DFT results

Calculations on a neutral V_Ga center in Ga8As7P (space group F-43m, No. 216) (in the gallium-rich limit, 16e position at fractional coordinates 0.13, 0.13, 0.13) with r²SCAN yield a ΔEf of 3.70 eV. With r²SCAN, we obtain for Os2MgSr3O9 (space group P-3m1, No. 164) a conduction-band effective mass of 2.30 m0. Calculations on AlGa3PSb3 (space group Amm2, No. 38) with HSE yield a lowest zone-centre optic mode frequency (negative when imaginary) of 49.18 cm^-1. With GGA-PBEsol, we obtain for InPd2La2 (space group P4/mbm, No. 127) a volume per atom of 23.9 Å³/atom. Calculations on a V_Ra center in SrRa2Se3 (space group P-3m1, No. 164) (at the chemical potential limit most favorable to the defect) with r2SCAN+rVV10 with HSE06 band edges yield a defect formation energy of the -2 charge state for EF at the valence band edge of 4.28 eV. Calculations on Os-189 Moessbauer spectrometry of OsMg2BaH8 (space group P42/mmc, No. 131) with r²SCAN yield a δ(Os) relative to the ¹⁸⁹Ir source of 0.27 mm/s. Calculations on VO2 (space group I4/m) with r2SCAN+U yield a ratio of bulk to shear moduli (K/G) of 2.90, a longitudinal wave speed cL of 7.52 km/s, a speed of sound (transverse waves) of 3.66 km/s, a mean sound velocity vm of 4.11 km/s, a Debye temperature θD of 534 K and a glass limit of κ_lat of 1.6 W/mK. In the lab, VO2 (P21/c) shows a Debye temperature of 750 K. With HSE, we obtain for GeTe (germanium(II) telluride) (space group R3m, No. 160) a theoretical lowest direct bandgap of 1.85 eV and a theoretical fundamental gap including spin–orbit effects of 0.73 eV. Measurements on GeTe (amorphous) find an optical gap of 0.5 eV (300 K, photon energy where absorption coefficient is 100 cm-1, optical absorption). Calculations on Cr on Ga's site in Ga7AlO12 (space group P-1) (site 2i at 0.09 0.09 0.7) with r2SCAN with HSE06 band edges yield a number of unpaired electrons (q = +3) of 0.00, a number of unpaired electrons (q = +2) of 1, a number of unpaired electrons (q = +1) of 2 and a number of unpaired electrons (q = 0) of 3. Calculations on ZrV8W3 (space group P3m1) with r²SCAN yield a Zr 4d partial density of states at the Fermi level per eV per Zr atom of 0.20, a V 3d partial density of states at the Fermi level per eV per V atom of 0.56 and a W 5d partial density of states at the Fermi level per eV per W atom of 0.24. With rev-vdW-DF2, we obtain for NaCs2NF6 (space group Fm-3m, No. 225) (at 6 GPa) a hole eff. mass (directional harmonic avg.) of 6.200 m0. Calculations on Na2PdP2O7 (space group C2/c) with r²SCAN yield an incompressibility of 48 GPa. With r²SCAN, we obtain for SrAg2InGa (space group Imm2) a plasma frequency along the a axis of 4.8 eV, a plasma frequency along the b axis of 5.3 eV and a ħω_p,c of 5.4 eV. With r2SCAN+rVV10, we obtain for SnU3Rb3Se8 (space group R-3m, No. 166) a spin polarisation of the current of 100 %. Calculations on the (V_N + B_N) complex in hexagonal boron nitride with HSE yield a (0/+) thermodynamic transition level above the valence band edge of 2.15 eV and a (0/+) thermodynamic transition level below the conduction band edge of 3.40 eV. Calculations on Ti2CaO4 (space group Cmcm, No. 63) with r2SCAN+U yield a net magnetization of 0.00 μB per atom. Calculations on PtAu2Bi4 (space group Cmmm) with r2SCAN+rVV10 yield a reflectance at 450 nm of 55 %, a reflectance at 550 nm of 56 %, a reflectance at 633 nm of 56 % and a reflectance at 650 nm of 58 %. Calculations on PtCuY2Ba2O8 (space group Pnma, No. 62) with r2SCAN+U yield a Cu spin moment magnitude (with SOC) of 0.67 μB. With r²SCAN, we obtain for Ti5Re2B6 (space group Cmmm) a shear modulus G of 162 GPa and a Young's modulus E of 402 GPa. Calculations on Au3CaBa (space group Cmcm, No. 63) with r²SCAN yield a volume per atom of 27.1 Å³/atom. Calculations on C3H10Br3NSn (space group P21) with r2SCAN+rVV10 yield a shear modulus G of 5.2 GPa, a Young's modulus E of 13.5 GPa, a Poisson's ratio ν of 0.29, a D_calc of 2.87 g/cm³, a bulk modulus −V(∂P/∂V) of 10.9 GPa and an AU of 0.80. Calculations on Sc6SiP2Te3 (space group C2/m, No. 12) with r²SCAN yield a reflectance at 450 nm of 35 %, a reflectance at 550 nm of 35 %, a reflectance at 633 nm of 39 % and a reflectance at 650 nm of 40 %. Calculations on cristobalite-type PNO (space group I212121, No. 24) (+1% equibiaxial strain in (010)) with HSE yield a theoretical direct gap Eg,dir of 7.190 eV, a strain energy of 1.265 meV/atom and an average in-plane stress (tensile positive) of 1.966 GPa. With r2SCAN+rVV10, we obtain for HgRb2Se2 (space group Ibam, No. 72) an E above hull of 8 meV/atom, an atomisation energy per atom of 2.56 eV/atom, a D_calc of 5.05 g/cm³ and a formation energy with SOC of -1.001 eV/atom. With r²SCAN, we obtain for Be2NiB (space group Pnma, No. 62) a volume per atom of 7.8 Å³/atom. With r2SCAN+rVV10 and r2SCAN, we obtain for Bi4Ca12PN3 (space group Im-3m, No. 229) a dimensionless Fröhlich coupling strength for electrons of 0.687, an electron polaron binding energy of 21 meV, an electron polaron effective mass of 0.29 m0, a Frohlich coupling strength for holes of 0.594, a hole polaron binding energy of 18 meV and a h⁺ polaron eff. mass of 0.25 m0. Calculations on Nb4AuTe8 (space group R-3m, No. 166) with r2SCAN+rVV10 yield a product of resistivity and electron mean free path along the least favourable axis of 73.4 ×10⁻¹⁶ Ω m² and a spin polarisation of the current of -27 %. Calculations on Pd6RhSr12 (space group R-3, No. 148) with r²SCAN yield a Rh 4d PDOS per atom integrated over occupied states of 9.2, a centroid of the occupied Rh 4d PDOS (EF = 0) of -1.55 eV, a Pd 4d PDOS per atom integrated over occupied states of 9.8 and a centroid of the occupied Pd 4d PDOS (EF = 0) of -2.52 eV. Calculations on cebaite-(Ce) (Ba3Ce2C5O15F2) with HSE yield a theoretical Eg of 4.71 eV. With r²SCAN, we obtain for Pd2AgAu3In3 (space group P-62m) a Vzz at the In nucleus of -5.13 ×10²¹ V/m², an electric field gradient asymmetry η at the indium nucleus of 0.62, a magnitude of the In quadrupole coupling constant of 95.7 MHz and a highest NQR transition frequency for In of 15.4 MHz. Calculations on In2Ag2Te3S (space group C2, No. 5) with r2SCAN+rVV10 and r2SCAN yield a dimensionless Fröhlich coupling strength for electrons of 0.197, an electron polaron binding energy of 4.2 meV, an electron polaron effective mass of 0.081 m0, a Frohlich coupling strength for holes of 0.403, a hole polaron binding energy of 8.7 meV and an average longitudinal optical (LO) phonon energy of 22 meV. With r²SCAN, we obtain for Ru2Sb3Te (space group Pm) a volume scaling exponent of the magnetic moment of 1.30 and a bulk modulus −V(∂P/∂V) of 112 GPa.